First-principles data

r2SCAN+rVV10 shifted to the HSE06 gap gives PbNaAs [P6_3mc] a refractive index at 589 nm (E ⊥ c) of 5.18 and a real part of the refractive index for E ∥ c at 589 nm of 4.17. r2SCAN gives Al2Rh2Y [P4/nmm] a spectral width of the indefinite-permittivity range of 0.00 eV and an average interband contribution to Im(ε) in the 800–2500 nm range of 39. r2SCAN+rVV10 gives Ca4SiP4 [P-43n] a heat of formation of -1.24 eV/atom. MACE-MPA-0+D3(BJ) (machine-learned potential) gives Ba2SiGeSe6 [C2] a highest Γ-point phonon frequency of the simulation cell of 433.2 cm^-1. r2SCAN with spin–orbit coupling gives electrons in K4ZnAs2 [R-3m] a S (900 K, doping 1e+18 cm⁻³) of -470 uV/K, a S (900 K, doping 1e+19 cm⁻³) of -278 uV/K and a S (900 K, doping 1e+20 cm⁻³) of -113 uV/K. r2SCAN+rVV10 gives lead zirconate (001) (Pbam) on top of tin selenide (010) (Cmcm) a separation work of 0.92 J/m2, a shortest interatomic distance across the interface of 2.21 angstrom and an interfacial dipole of -0.56 eV. PBEsol gives Ag2InSb [P4/mmm] a lowest optical-branch frequency at the BZ center (negative for an imaginary mode) of -39.50 cm^-1. r2SCAN+rVV10 with HSE06 band edges gives the copper aluminum ditelluride (110) (I-42d)/argon(110) (Fm-3m) heterojunction a valence band lineup (CuAlTe2 measured from Ar) of 5.70 eV and a conduction band lineup (CuAlTe2 measured from Ar) of -2.60 eV. r2SCAN gives SrMgPd [P-62m] a ħω_p (intraband, unscreened) of 3.90 eV, a position of the lowest plasmon resonance of 7.57 eV, a −ε_1/ε_2 at 633 nm of 1.5, a solar absorptance of an opaque sample of 33 %, a T_vis of a 10 nm film of 48 % and a spectral width of the indefinite-permittivity range of 0.00 eV. r2SCAN gives Zr12Co6Bi [Im-3] a D(E_F) with spin-orbit interaction of 1.13 per eV per atom. r2SCAN+U gives VOF2 [Cc] a mean V spin moment together with the spin it induces in its surroundings of 1 μB. r2SCAN+rVV10 with HSE06 band edges gives Se on Bi's site in YBiSe3 [P21/m] a no. of unpaired e⁻ (charge +1) of 0.00, a no. of unpaired e⁻ (charge 0) of 1, a no. of unpaired e⁻ (charge -1) of 0.00 and a no. of unpaired e⁻ (charge -3) of 0.00. r2SCAN+rVV10 gives CdHg4Se5 [P3m1] a heat of formation of -0.32 eV/atom. PET-OMat-S (machine-learned potential) predicts that InGa3SbAs3 [Pm] (remark: without LO-TO splitting) has a highest optical phonon frequency at Γ of 230 cm^-1. r2SCAN gives MgPt3(SO4)6 [R3] a mean onsite force constant of the magnesium atoms of 122 N/m, a mean onsite force constant of the platinum atoms of 499 N/m, a mean onsite force constant of the sulfur atoms of 1166 N/m and a mean onsite force constant of the oxygen atoms of 372 N/m. r2SCAN gives Mn3Sn2 [R-3m] a compression modulus of 48 GPa.